According to r²SCAN+rVV10, Rb3TaS4 (P-421c) has a magnetic moment of 0.00 μB/formula unit.
According to optPBE-vdW, Mn<sub>2</sub>PtNi<sub>3</sub> (P2/m, No. 10) (remark: another spin order may be lower) has a magnetic moment of 8.62 μB/formula unit.
According to DFT-r2SCAN, Ca2AuZn3 (Cm) has a magnetic moment of 0.00 μB/formula unit.
At the DFT-r2SCAN level, FeGa (Pnma, No. 62) (remark: the magnetic order is undecided) shows a magnetic moment of 2.47 μB/formula unit.
At the DFT-r2SCAN level, UNi2 (Fd-3m) shows a magnetic moment of 0.00 μB/formula unit.
At the DFT-r2SCAN level, Gd<sub>3</sub>RuO<sub>7</sub> (Cmc2<sub>1</sub>, No. 36) (remark: the magnetic order is undecided) shows a magnetic moment of 7.00 μB/formula unit.
According to DFT-r2SCAN, TlRh5S8 (P-1) has a magnetic moment of 0.00 μB/formula unit.
At the DFT-r2SCAN level, TlGaF6 (R-3) shows a magnetic moment of 0.00 μB/formula unit.
At the PBEsol+SOC level, CrIr<sub>2</sub>Ni<sub>9</sub> (P4/mmm, No. 123) (remark: another spin order may be lower) shows a magnetic moment of 2.42 μB/formula unit.
According to DFT-r2SCAN, Dy<sub>3</sub>ThV<sub>4</sub>O<sub>12</sub> (P2<sub>1</sub>/m, No. 11) (remark: 4f moments left out; the magnetic order is undecided) has a magnetic moment of 4.17 μB/formula unit.
According to DFT-r2SCAN, Cs<sub>2</sub>Cu<sub>3</sub>IrF<sub>12</sub> (R-3m, No. 166) has a magnetic moment of 2.00 μB/formula unit.
According to GAM, PdCoNi4 (Pmmm) (remark: another spin order may be lower) has a magnetic moment of 5.03 μB/formula unit.
According to DFT-HSE06, TiPd<sub>2</sub>Zn<sub>3</sub> (P4mm, No. 99) (remark: other calculations of this phase find no net moment) has a magnetic moment of 1.02 μB/formula unit.
At the r²SCAN+U+rVV10 level, Ni<sub>2</sub>Mn<sub>3</sub>O<sub>8</sub> (Pmn2<sub>1</sub>, No. 31) shows a magnetic moment of 5.00 μB/formula unit.
According to DFT-r2SCAN, SrC3I (P21/m) has a magnetic moment of 0.00 μB/formula unit.
At the DFT-HSE06 level, Na<sub>2</sub>CoO<sub>3</sub> (Cmcm, No. 63) shows a magnetic moment of 0.00 μB/formula unit.
According to DFT-PBEsol, FePtCoNi<sub>5</sub> (P4/mmm, No. 123) (remark: another spin order may be lower) has a magnetic moment of 8.12 μB/formula unit.
At the DFT-r2SCAN level, Li<sub>6</sub>O<sub>2</sub>Te (Fd-3m, No. 227) shows a magnetic moment of 0.00 μB/formula unit.
According to DFT-r2SCAN, Ca<sub>2</sub>Co<sub>3</sub>As<sub>4</sub> (P-4m2, No. 115) has a magnetic moment of 2.54 μB/formula unit.
At the DFT-HSE06 level, wolframite-type MnMoO4 (P2/c) shows a magnetic moment of 0.00 μB/formula unit.
According to DFT-r2SCAN, monoclinic Al<sub>2</sub>PtAgO<sub>4</sub> (P2/m) (remark: the magnetic order is undecided) has a magnetic moment of 0.31 μB/formula unit.
According to DFT-PBEsol, Sc5Se4 (R-3m) (remark: the magnetic order is undecided) has a magnetic moment of 0.77 μB/formula unit.
According to r²SCAN+SOC, MgLaMn<sub>2</sub>Al (F222, No. 22) (remark: another spin order may be lower) has a magnetic moment of 3.87 μB/formula unit.
At the rVV10 level, UCuSb<sub>2</sub> (P4/nmm, No. 129) (remark: another spin order may be lower) shows a magnetic moment of 2.36 μB/formula unit.
At the DFT-r2SCAN level, CaMgNiH<sub>4</sub> (P2<sub>1</sub>3, No. 198) shows a magnetic moment of 0.00 μB/formula unit.
According to r²SCAN+rVV10, vacancy-ordered double perovskite Rb2PtBr6 (Fm-3m) has a magnetic moment of 0.00 μB/formula unit.
According to r²SCAN0, RbOs<sub>2</sub>O<sub>6</sub> (Fd-3m, No. 227) (remark: in its own antiferromagnetic order) has a magnetic moment of 0.00 μB/formula unit.
According to r²SCAN+rVV10, CuMnP<sub>2</sub>S<sub>6</sub> (C2, No. 5) has a magnetic moment of 0.00 μB/formula unit.
According to vdW-DF-cx, orthorhombic CoP has a magnetic moment of 0.00 μB/formula unit.
According to r²SCAN+U, Mn<sub>2</sub>OF<sub>2</sub> (Pna2<sub>1</sub>, No. 33) has a magnetic moment of 0.00 μB/formula unit.
At the DFT-HSE06 level, KYbZnTa2N5 (Cc) shows a magnetic moment of 0.00 μB/formula unit.
At the r²SCAN+rVV10 level, Tl3Cd2NpSe6 (C2/m) shows a magnetic moment of 0.00 μB/formula unit.